compound & space group & system & experiment & method & remark & result \\
\hline
trigonal SnTi$_{9}$S$_{16}$ & No. 164 & - & - & r²SCAN & - & density 3.39 g/cm³; cohesive energy 5.06 eV/atom; states at Fermi level 0.486 per eV per atom \\
hexagonal Hf$_{3}$AsSe$_{2}$ & No. 189 & - & - & r2SCAN+rVV10 & - & density 11.01 g/cm³; energy above competing phases 23 meV/atom; cohesive energy 6.07 eV/atom; states at Fermi level 0.51 per eV per atom \\
cubic In$_{26}$TcP$_{26}$Se & No. 216 & - & - & r2SCAN+rVV10 & - & density 4.78 g/cm³; cohesive energy 3.47 eV/atom \\
orthorhombic ordered NiGe$_{0.5}$Si$_{0.5}$ & No. 31 & - & - & r²SCAN & - & density 7.19 g/cm³; energy above competing phases 36 meV/atom; cohesive energy 4.82 eV/atom; states at Fermi level 0.27 per eV per atom \\
tetragonal dimanganese antimonide & - & - & density = 7 g/cm³ & r²SCAN & - & density 6.77 g/cm³; energy above competing phases -1 meV/atom; cohesive energy 3.16 eV/atom; states at Fermi level 0.51 per eV per atom \\
amorphous Hf64Sc28Al8 oxynitride with 22% N & - & - & - & r2SCAN+rVV10 & a learned potential made the glass & density 7.76 g/cm³ \\
trigonal Nb$_{18}$Ti$_{5}$MnO$_{36}$ & No. 143 & - & - & r2SCAN+U & - & density 5.34 g/cm³; energy above competing phases 26 meV/atom \\
orthorhombic Hf$_{3}$LuC$_{4}$ & No. 65 & - & - & r²SCAN & - & density 12.22 g/cm³; cohesive energy 7.62 eV/atom; states at Fermi level 0.264 per eV per atom \\
trigonal Zr$_{4}$C$_{3}$Cl$_{2}$ & No. 164 & - & - & r²SCAN & - & density 5.32 g/cm³; energy above competing phases -2 meV/atom; cohesive energy 6.77 eV/atom; states at Fermi level 0.16 per eV per atom \\
tetragonal NiMgLi$_{8}$ & No. 129 & - & - & r²SCAN & - & density 1.20 g/cm³; energy above competing phases 37 meV/atom; cohesive energy 1.89 eV/atom; states at Fermi level 0.45 per eV per atom \\
tetragonal Ir$_{4}$ThCsGe$_{4}$ & No. 129 & - & - & r²SCAN & - & density 10.82 g/cm³; energy above competing phases 0 meV/atom; cohesive energy 5.68 eV/atom; states at Fermi level 0.37 per eV per atom \\
rhombohedral Bi$_{2}$PbS$_{4}$ & No. 166 & no spin & Bi2PbS4 (galenobismutite, Pnma): density = 7.136 g/cm³ (polycrystal) & r²SCAN & - & density 6.61 g/cm³; cohesive energy 3.20 eV/atom \\